MACE-MPA-0 (machine-learned potential) gives ZnIn₂SiO₆ (I4/m) a unit-cell volume (20 atoms) of 215.1 Å³.

r2SCAN gives Ba₃MgAu₃ (C2/m) a unit-cell volume (Z = 4) of 900.5 Å³.

r2SCAN predicts that K2Sn4Se5S3 (P1) has a unit-cell volume (14 atoms) of 450.2 Å³.

r2SCAN gives Y₆In₂O (Fm-3m) a unit-cell volume (Z = 4) of 913.0 Å³.

r2SCAN predicts that Pt₅PbGe (P4/mmm) has a unit-cell volume (Z = 1) of 118.2 Å³.

rVV10 predicts that MgS (P6₃mc) has a unit-cell volume of 275.7 Å³ and a number of atoms in the cell of 12.

PBEsol predicts that Cu₃Zn₂Al₅ (Cm) has a unit-cell volume of 290.1 Å³ and a number of formula units Z of 2.

r2SCAN+rVV10 predicts that Ag₈Tl (I4/mmm) has a unit-cell volume (Z = 2) of 319.0 Å³ and a volume per atom of 17.72 Å³.

r2SCAN predicts that Ba₂AuInO₄ (P4/mmm) has a unit-cell volume of 148.6 Å³, a number of atoms in the cell of 8 and a volume per atom of 18.57 Å³.

TM predicts that Ti4Al3 (P6/mmm) has a unit-cell volume (Z = 1) of 112.3 Å³ and a volume per atom of 16.04 Å³.

PBEsol gives CoCu₂Ni₂ (I4mm) a unit-cell volume of 107.3 Å³ and a number of formula units Z of 2.

PBEsol predicts that shandite-type Ni₃Pb₂Se₂ (R-3m) has a unit-cell volume (hexagonal axes, Z = 3) of 382.7 Å³.

SevenNet-l3i5 (machine-learned potential) gives SrMgAl₄ (Cmmm) a unit-cell volume of 268.1 Å³ and a number of atoms in the cell of 12.

r2SCAN predicts that Li₂MgSbH (P4/mmm) has a unit-cell volume (Z = 1) of 77.25 Å³.

PBEsol predicts that BaSr₂Ca₃ (P4/mmm) has a unit-cell volume (6 atoms) of 281.1 Å³.

MACE-MPA-0 (machine-learned potential) predicts that PdAuSn₈ (C222) has a unit-cell volume of 507.9 Å³ and a number of atoms in the cell of 20.